Calculated properties

When LaInN2 (space group R-3m) is calculated with DFT-HSE06, the calculated energy gap is 1.94 eV.